First-principles data

We ran HSE06 on copper on the ruthenium site (Cu_Ru) in SrRu₂SiP (I4mm) (substitution level 1/10) and found that its density of states within about 0.4 eV of the Fermi energy is 0.249 states/eV per atom. We ran HSE06 on W₈Mo (I4/mmm) and found that its density of states within about 0.4 eV of the Fermi energy is 0.378 states/eV per atom. When W₃TaGeSi₇ (P4mm) is calculated with HSE06, the density of states within about 0.4 eV of the Fermi energy is 0.144 states/eV per atom. We ran PBEsol on HfGaAl₂ (Fmmm) and found that its density of states within about 0.4 eV of the Fermi energy is 0.305 states/eV per atom. We ran r2SCAN on WFeRu₆ (P4/mmm) ([001], [110] shear strain component = +1.12%) (remark: not the ground state) and found that its density of states within about 0.4 eV of the Fermi energy is 1.102 states/eV per atom, its largest atomic spin magnetic moment is 2.942 μB, its strain energy per atom is 1.020 meV per atom and its shear stress τ is 2.134 GPa. We ran r2SCAN on Sc10BC (C2/m) and found that its density of states within about 0.4 eV of the Fermi energy is 1.281 states/eV per atom. We ran HSE12 on ordered In₂.₅Ga₀.₅N₂As (P1) and found that its density of states within about 0.4 eV of the Fermi energy is 0.038 states/eV per atom. When a neutral S vacancy (next to 1 Co and 3 Cr) in CuCoCr4S8 (F-43m) (28-atom cell) is calculated with PBEsol (remark: doubtful: the cells may be in different spin or electronic states, so their differences needn't come from the stated change), the density of states within about 0.4 eV of the Fermi energy is 0.470 states/eV per atom, the near-E_F spin polarization is 37.70 %, the net μ_spin per cell is 21.92 μB and the largest atomic spin magnetic moment is 2.599 μB.